- CoPt (101) deposited on AlB2 (0001): r²SCAN+rVV10 ideal work of separation (W_sep) 4.10 J/m², shortest interfacial contact distance 2.31 Å, ΔΦ (CoPt relative to AlB2) 0.72 eV
- Bi2Al4O9 (010) deposited on ZnO (11-20): r²SCAN+rVV10 ideal work of separation (W_sep) 0.666 J/m², shortest interfacial contact distance 2.00 Å, interface dipole potential step ΔV -0.720 eV
- WO2 (111)–Cr (110) interface: r²SCAN+rVV10 separation work 2.59 J/m², Wad (capped at 2γ_metal) 2.59 J/m², angle of contact 100 °, interfacial separation 1.49 Å
- NbB2 (10-11) deposited on Cu (110): r²SCAN+rVV10 ideal work of separation (W_sep) 3.01 J/m², shortest interfacial contact distance 2.00 Å, ΔΦ (NbB2 relative to Cu) -0.111 eV
- Cmcm ZrSi2(021) on C2/c SrGa4O7(110): r²SCAN+rVV10 (remark: this method failed a lab check: work of separation) ideal work of separation (W_sep) 1.49 J/m²
- trigonal La2O3 (0001) deposited on Bi2Te3 (0001): r²SCAN+rVV10 ideal work of separation (W_sep) 0.29 J/m², shortest interfacial contact distance 3.24 Å, interface dipole potential step ΔV -0.02 eV
- cubic ZnS (100) deposited on Sr4P2O (001): r²SCAN+rVV10 ideal work of separation (W_sep) 1.27 J/m², shortest interfacial contact distance 2.26 Å, interface dipole potential step ΔV 1.33 eV
- PtSe2 (0001) deposited on InVO4 (010): r²SCAN+rVV10 (remark: this method failed a lab check: work of separation) ideal work of separation (W_sep) 0.312 J/m²
- R-3m RbNdS2(0001) on P-62m CaP(10-10): r²SCAN+rVV10 ideal work of separation (W_sep) 0.37 J/m², shortest interfacial contact distance 3.26 Å, interface dipole potential step ΔV -0.54 eV
- Na3Sb (10-11) deposited on CaSb2O6 (10-12): r²SCAN+rVV10 ideal work of separation (W_sep) 1.38 J/m², shortest interfacial contact distance 2.20 Å, interface dipole potential step ΔV -1.29 eV
- ZrGe2 (010) deposited on Ta2Te3 (20-1): r²SCAN+rVV10 ideal work of separation (W_sep) 1.24 J/m², shortest interfacial contact distance 2.70 Å
- Ir (111) deposited on Zr3Al3C5 (0001): r²SCAN+rVV10 ideal work of separation (W_sep) 4.16 J/m², shortest interfacial contact distance 2.42 Å, ΔΦ (Ir relative to Zr3Al3C5) 2.77 eV